Computed values

CsInH4 in F-43m | HSE06 | lowest optical phonon frequency at Γ (imaginary shown as negative) -131.3 cm⁻¹
alpha-CuInSe2, -1.6% strain applied along the [110] axis | PBEsol | lowest optical phonon frequency at Γ (imaginary shown as negative) 55.99 cm⁻¹ | mean κ_lat (T = 300 K) 7.557 W/(m K) | lattice contribution to the thermal conductivity normal to the c axis at 300 K 7.468 W/(m K) | lattice thermal conductivity κL along c at 300 K 7.737 W/(m K) | lattice thermal conductivity (κxx + κyy + κzz)/3 at 300 K with one isotope per element 7.623 W/(m K); vs measured: unstrained CuInSe2 (I-42d): thermal conductivity = 0.086 W/(cm K) (273 K); unstrained CuInSe2 (chalcopyrite, I-42d): thermal conductivity = 0.09 W/(cm K), or 9 W/(m K), thermal conductivity = 0.086 W/(cm K), or 8.6 W/(m K)
ZrMoSe4 in Pmmn, on the lattice of ZrMoS4 | rVV10 | lowest optical phonon frequency at Γ (imaginary shown as negative) 26.07 cm⁻¹
Cs3Au2I in Immm, -2% strain applied along the [001] axis | PET-OMat-S (machine-learned potential) | lowest optical phonon frequency at Γ (imaginary shown as negative) 25.89 cm⁻¹
CdZrZn2 in P4/mmm, at the lattice parameters of MgZrZn2 | r2SCAN | lowest optical phonon frequency at Γ (imaginary shown as negative) 96.95 cm⁻¹
YAu4 in I4/mmm | PBEsol | lowest optical phonon frequency at Γ (imaginary shown as negative) -34.71 cm⁻¹
BaCaGe2O6 in Fm-3m, on the lattice of BaSrGe2O6 | PBEsol | lowest optical phonon frequency at Γ (imaginary shown as negative) -165.3 cm⁻¹
TiRh7 in Fm-3m, (001) in-plane biaxial strain of +1% | r2SCAN | lowest optical phonon frequency at Γ (imaginary shown as negative) 112.8 cm⁻¹
SrZn2GaSi in I4mm | LDA | lowest optical phonon frequency at Γ (imaginary shown as negative) 82.29 cm⁻¹
HfCuSn in P63mc, -1% strain applied along the [1-100] axis | MACE-MPA-0 (machine-learned potential) | lowest optical phonon frequency at Γ (imaginary shown as negative) 98.39 cm⁻¹
L12 Ni3Ge in Pm-3m, +0.8% strain applied along the [111] axis | PBEsol | lowest optical phonon frequency at Γ (imaginary shown as negative) 166.3 cm⁻¹
Mg7ZnSi4 in P-43m | r2SCAN | lowest optical phonon frequency at Γ (imaginary shown as negative) 98.81 cm⁻¹